## trigonal VReBr₃Cl₃ (space group P3, no. 143)
r2SCAN+U results
volume of the conventional unit cell (Z = 1): 220.2 Å³
volume per atom: 27.53 Å³

## tetragonal calcium nickel ruthenium germanide (CaNiRuGe₂) (space group I4̄m2, no. 119)
DFT-HSE06 results
volume of the conventional unit cell: 170.8 Å³
number of atoms in the cell: 10

## tetragonal intermetallic CdCu₂ (space group I4/mmm, no. 139)
DFT-PBE results
volume of the conventional unit cell (6 atoms): 88.98 Å³
volume per atom: 14.83 Å³

## Y2Mg2Ni15 (space group R-3m)
DFT-r2SCAN results
volume of the conventional unit cell (hexagonal axes): 727.9 Å³
number of formula units Z: 3

## hcp Rh (space group P63/mmc)
DFT-r2SCAN results
remark: doubtful
volume of the conventional unit cell: 27.63 Å³
number of atoms in the cell: 2

## Zn3S2Te (space group P63mc)
AM05 results
volume of the conventional unit cell: 271.7 Å³
number of formula units Z: 2

## cubic intermetallic ScAgCd₂ (space group Fm3̄m, no. 225)
SevenNet-l3i5 (machine-learned potential) results
volume of the conventional unit cell: 325.4 Å³
number of formula units Z: 4

## monoclinic SiPSe (space group C2, no. 5)
r2SCAN+rVV10 results
volume of the conventional unit cell: 570.2 Å³
number of formula units Z: 8